Computed values

When triclinic BiMnGaO5 (space group P-1, #2) is calculated with r2SCAN+U, the elastic shear modulus is 66 GPa and the Young's modulus E is 170 GPa.